DFT results

According to r²SCAN, Hf4InN2S (space group P-6m2) has a mean Bader atomic volume of indium of 26.3 Å^3, a mean Bader atomic volume of hafnium of 13.5 Å^3, a mean Bader atomic volume of nitrogen of 12.2 Å^3 and a mean Bader atomic volume of sulfur of 19.5 Å^3.
At the r²SCAN level, Rh2LaGeSi (space group I4mm) shows an average imaginary part of the interband relative permittivity (800–2500 nm) of 26.
At the r²SCAN level, Ru3Ge2 (space group P2/m) shows a calculated E_gap of 0.00 eV.
At the r2SCAN+rVV10 level, AgSb2 (space group P-3m1) shows a V_zz(Ag) of -0.64 ×10²¹ V/m², an asymmetry parameter η of the Ag EFG tensor of 0.00, a V_zz(Sb) of 0.78 ×10²¹ V/m², an asymmetry parameter η of the Sb EFG tensor of 0.00, an abs(C_Q) for Sb of 10.2 MHz and a highest-frequency Sb NQR line of 3.05 MHz.
According to r²SCAN, MgCuZn (space group Imma) has a N_3d(E_F) of Cu in states/(eV·Cu atom) of 0.057 and a N_3d(E_F) of Zn in states/(eV·Zn atom) of 0.005.
According to r2SCAN+U, Cu2RuO5 (space group C2/m) has a V_zz(Ru) of -3.05 ×10²¹ V/m², an asymmetry parameter η of the Ru EFG tensor of 0.91, an abs(C_Q) for Ru of 33.9 MHz and a highest-frequency Ru NQR line of 9.10 MHz.
At the r²SCAN level, Mo2ZrO8 (space group Pmn21) shows a K/G of 2.23, a longitudinal speed of sound of 5.22 km/s, a speed of sound (transverse waves) of 2.77 km/s, a mean sound velocity v_m of 3.09 km/s, a Debye temperature of 350 K and a theoretical minimum κ_L of 0.87 W/(m K).
At the r²SCAN level, CuDy2Ge6 (space group Amm2) shows a mean Bader atomic volume of dysprosium of 16.8 Å^3, a mean Bader atomic volume of copper of 13.9 Å^3 and a mean Bader atomic volume of germanium of 21.0 Å^3.
According to r²SCAN, MgAg6Ge (space group P4/mmm) has an unscreened plasma frequency of 6.80 eV, a root mean square (RMS) electron velocity on the Fermi surface of 9.89 ×10⁵ m/s, a ρ·λ of 11.0 ×10⁻¹⁶ Ω m², a lowest Drude plasma frequency of 6.59 eV, an ω_p,max of 7.20 eV and a figure of merit ρλ along the optimal transport axis of 10.1 ×10⁻¹⁶ Ω m².
According to r2SCAN+U, Fr2Np(AsO4)2 (space group I41/amd) has an E_above_hull of 0.0 meV/atom and a mass per unit volume of 6.43 g/cm3.
According to r2SCAN+U, ordered Ba0.5Sr0.5Ni2V2O8 (space group I-4c2) has an average Bader charge of Ba of 1.64 e, an average Bader charge of Sr of 1.69 e, an average Bader charge of Ni of 1.40 e, an average Bader charge of V of 2.26 e and an average Bader charge of O of -1.12 e.
According to r2SCAN+U, Mn4O7 (space group P-1) has a C24 of -41.1 GPa, a C25 of -12.5 GPa, a C26 of -24.8 GPa, a C34 of -13.0 GPa, a C35 of 6.4 GPa and a C36 of 3.2 GPa.
According to r2SCAN+rVV10 shifted to the HSE06 gap, K2SiCl6 (space group Fm-3m) has a static refractive index n(0) of 1.73, a high-frequency dielectric constant of 2.99, an index of refraction at 589 nm of 1.75, a V_d of 49, a direct optical absorption onset E_onset at 1 μm⁻¹ of 5.03 eV and a calculated energy difference ΔE (absorption onset minus band gap) of 0.73 eV.
According to r²SCAN, crystalline TaVN2 on a-Al2O3, interfacial oxygen 7 nm⁻² (remark: a learned potential made the glass) has a work function of the separated electrode of 6.572 eV.
According to r2SCAN+U, NaBaFe2F9 (space group P21/c) has a C46 of 2.5 GPa.
According to r²SCAN, Cu6GeWS8 (space group P63mc) has a maximum longitudinal piezoelectric coefficient e_33* of 0.00 C/m², an effective d_33 along the optimum direction of 0.1 pC/N, a maximum shear piezoelectric response d_shear of 0.2 pC/N, a hydrostatic piezoelectric strain coefficient (magnitude) of 0.2 pC/N, a longitudinal piezoelectric g constant maximised over direction of 1.5 mV m/N and a largest electromechanical coupling k_t² of 0.0 %.
At the HSE level, ZnBi2F8 (space group C2/m) shows a formation energy of -2.45 eV atom⁻¹.
At the r²SCAN level, GaPt3Sr4 (space group Pmm2) shows a density of states at the Fermi level with spin-orbit coupling of 0.38 per eV per atom.
At the r²SCAN level, La2Ir4AsP3 (space group P-4m2) shows an unscreened plasma frequency of 3.22 eV, a root mean square (RMS) electron velocity on the Fermi surface of 4.21 ×10⁵ m/s, a ρ·λ of 21.1 ×10⁻¹⁶ Ω m², a lowest Drude plasma frequency of 2.37 eV, an ω_p,max of 3.58 eV and a figure of merit ρλ along the optimal transport axis of 17.1 ×10⁻¹⁶ Ω m².
According to r2SCAN+rVV10, wurtz-stannite Cu2MgSiS4(010)/scheelite-type CaZnF4(101) has a work of separation of 0.55 J/m², a minimum atom–atom distance between film and substrate of 1.89 angstrom and an interfacial dipole of -0.18 eV.
According to r²SCAN, V4Zr2Si3C3 (space group C2/c) has an E_F-referenced center of mass of the occupied C 2p partial DOS of -4.28 eV.
At the HSE06+BSE level, WMgBa2O6 (space group Fm-3m) (constrained to the Ba2CdWO6 lattice) shows a binding energy E_b of the lowest-energy direct exciton of 1.068 eV and a RI at 589 nm (incl. excitons) of 2.213.
At the WC level, MgZnGeSiAs4 (space group I-4) shows a directionally averaged hole effective mass (harmonic mean) of 0.143 m0 and a largest normal-mode wavenumber at the simulation cell's Brillouin-zone center of 376.7 cm⁻¹.
At the r2SCAN and r2SCAN+rVV10 level, In2S3 (space group Cm) shows a high-frequency dielectric constant of 6.85, an ε_ion of 30.8, a n of 2.62, an optical anisotropy Δn of 0.237, a below-gap reflectance of 0.200 and an electronic part of the polarisability (α_el) of 18.0 Å³ per formula unit. Measurements on In2S3 (I41/amd) find an electronic permittivity of 6.5. Measurements on In2S3 (γ, P-3m1) find a refractive index of 3.06 (300 K, As-doped).